Computed values

Compound & Symmetry & Theory & Result \\
\hline
Cl4 Se1 Sm2 & C2/c, no. 15 & r²SCAN+rVV10 & unit cell volume (Z = 4) 699.2 Å³ \\
FeGa2 & P4/mmm & PBE & volume of the unit cell (Z = 1) 44.54 Å³ \\
As1 Ga1 In1 N1 & I2_12_12_1, no. 24 & PBE+D3(BJ) & unit cell volume 308.3 Å³; number of formula units Z 4 \\
Pb1 Se1 & Cmcm, no. 63 & rev-vdW-DF2 & conventional cell volume 229.6 Å³; number of atoms in the cell 8; volume per atom 28.70 Å³ \\
Bi1 O6 Sr2 Ta1 & I4/m, no. 87 & LDA & cell volume V 285.8 Å³; number of formula units Z 2 \\
Ga2 Se2 Te1 & R3m, no. 160 & LDA & cell volume (hexagonal axes, Z = 3) 341.0 Å³ \\
Cd1 Si1 Zn1 & P-6m2, no. 187 & PET-MAD-S 1.6 (machine-learned potential) & unit cell volume (9 atoms) 169.2 Å³ \\
Mn3 O6 Os1 & R3, no. 146 & r²SCAN+rVV10 & volume of the conventional unit cell (hexagonal axes) 317.1 Å³; number of formula units Z 3 \\
ZnO2 & Pa-3 & r2SCAN & cell volume V (12 atoms) 115.7 Å³; volume per atom 9.640 Å³ \\
Cu1 N1 Sr1 & P4_2/mmc, no. 131 & PBEsol & volume of the unit cell (6 atoms) 101.9 Å³ \\
Cu3 Ni1 & I4/mmm, no. 139 & PET-OMat-S (machine-learned potential) & unit cell volume (Z = 2) 91.80 Å³ \\
N1 Ti1 & P-6m2, no. 187 & MS-B86bl & unit-cell volume 19.85 Å³; number of atoms in the cell 2 \\
Ba1 La1 Rh4 & F-43m, no. 216 & r2SCAN & unit cell volume 463.9 Å³; number of atoms in the cell 24 \\
Au8In2Sb & C2/m & r2SCAN & cell volume V (22 atoms) 445.1 Å³; volume per atom 20.23 Å³ \\
H1 In1 S2 & Pmn2_1, no. 31 & r²SCAN+rVV10 & unit cell volume (Z = 2) 169.9 Å³ \\
La6GaPb2 & Amm2 & HSE06 & cell volume (18 atoms) 592.6 Å³; volume per atom 32.92 Å³ \\
Ge1 O9 V3 & Cc, no. 9 & r²SCAN+U & volume of the conventional unit cell 757.1 Å³; number of atoms in the cell 52; volume per atom 14.56 Å³ \\
Co7 Ga1 Ni8 & I4/mmm, no. 139 & r2SCAN & conventional cell volume (32 atoms) 344.6 Å³ \\
As2 Ga3 In2 Sb3 & R3m, no. 160 & GAM & volume of the conventional unit cell (hexagonal axes, 30 atoms) 944.5 Å³ \\
Ga1 N2 Y1 & P-4m2, no. 115 & PBEsol & conventional cell volume 57.80 Å³; number of formula units Z 1 \\
KNaMg2Ge4O10F2 & C2/m & SevenNet-l3i5 (machine-learned potential) & cell volume 566.0 Å³; number of formula units Z 2 \\
Sr2ScTaN4 & P2/m & HSE06 & volume of the conventional unit cell 109.0 Å³; number of atoms in the cell 8 \\
Ag2 Al3 Zn1 & P4/mmm, no. 123 & r2SCAN & volume of the unit cell 97.02 Å³; number of atoms in the cell 6 \\
Ag1 N2 P1 & I-42d, no. 122 & r2SCAN & volume of the unit cell 176.5 Å³; number of atoms in the cell 16 \\